First-principles data

rhombohedral Cl6 K2 Sn1 Sr1 in R3, rhombohedral; r²SCAN+rVV10; ΔE_hull: 58 meV per atom; crystal binding energy relative to isolated atoms: 3.63 eV/atom; D_calc: 2.60 g/cm3; E_form (SOC): -2.117 eV/atom
cubic K2 Np1 O6 Sn1 in Fm-3m, cubic; r²SCAN+U; ΔE_hull: 20 meV per atom; D_calc: 6.23 g/cm3
rhombohedral Br6 Cd1 Na2 Sn1 in R3, rhombohedral; r²SCAN+rVV10; ΔE_hull: 39 meV per atom; crystal binding energy relative to isolated atoms: 2.84 eV/atom; D_calc: 4.19 g/cm3; E_form (SOC): -1.239 eV/atom
monoclinic C18H8Cl4O2 in C2/c, monoclinic; r²SCAN+rVV10; ΔE_hull: 300 meV per atom; crystal binding energy relative to isolated atoms: 5.34 eV/atom; D_calc: 1.73 g/cm3
triclinic Cu1 F6 Se1 in P-1, triclinic; r²SCAN+U; ΔE_hull: 143 meV per atom; D_calc: 4.17 g/cm3
slawsonite (SrAl2Si2O8); r2SCAN; ΔE_hull: 0.0 meV per atom; crystal binding energy relative to isolated atoms: 6.43 eV/atom; D_calc: 3.10 g/cm3 [experiment: SrAl2Si2O8 (phase not stated): density = 3.12 g/cm³ (specific gravity)]
triclinic Cu1 Mg1 O7 P2 in P-1, triclinic; r2SCAN; ΔE_hull: 27 meV per atom; crystal binding energy relative to isolated atoms: 5.21 eV/atom; D_calc: 3.50 g/cm3
monoclinic F6 Na3 Zn1 in P2_1/c, monoclinic; r2SCAN; ΔE_hull: 0.0 meV per atom; crystal binding energy relative to isolated atoms: 3.58 eV/atom; D_calc: 3.38 g/cm3